compound; space group; case; theory; remark; result
orthorhombic AlCuSeS; I212121, #24; Si_{Al}; r2SCAN with HSE06 band edges; further charges may be stable; "transition level (+1/-1) above Ev 2.06 eV; transition level (+1/-1) below Ec 0.57 eV"
tetragonal Y8Si5C; I-4, #82; (001) plane strained biaxially by +2.4%, remaining dimensions unchanged; WC; -; near-Fermi-level density of states (DOS, window half-width ≈ 0.4 eV) 0.432 states/eV per atom
tetragonal Ta2La2BaN6; I4/mmm, #139; at T = 600 K; DFT (r2SCAN); -; "lattice thermal conductivity (κl) along [100] 3.6 W/m-K; phonon thermal conductivity along b 3.6 W/m-K; lattice thermal conductivity along the c axis 1.3 W/m-K"
Sr2CuNpS5; Cmc21; -; DFT (r2SCAN); -; "hole effective mass along the a axis 1.3 mₑ; hole effective mass along the c axis 3.6 mₑ; hole eff. mass (b direction) 8.5 mₑ"
tetragonal Sn4AuMg3Ba2; P-4m2, #115; -; DFT (r2SCAN); -; "wavelength at the reflectance minimum 650 nm; dip reflectivity R_dip 42 %"
tetragonal FeScC2; P4/nmm, #129; Ni_{Fe}, 1 out of 8; DFT-PBEsol; -; substitution energy -0.22 eV
tetragonal BiZr; P4/nmm, #129; -; r2SCAN+rVV10; -; "imaginary part of the interband dielectric function at 0.5 eV 18; imaginary part of the interband dielectric function at 0.75 eV 22; imaginary part of the interband dielectric function at 1 eV 18; imaginary part of the interband dielectric function at 1.25 eV 15; imaginary part of the interband dielectric function at 1.5 eV 15; imaginary part of the interband dielectric function at 2 eV 23"
NbPd9Sb2; P4/mmm; -; DFT (r2SCAN); -; "imaginary part of the interband dielectric function at 0.5 eV 58; imaginary part of the interband dielectric function at 0.75 eV 45; imaginary part of the interband dielectric function at 1 eV 43; imaginary part of the interband dielectric function at 1.25 eV 38; imaginary part of the interband dielectric function at 1.5 eV 35; imaginary part of the interband dielectric function at 2 eV 30"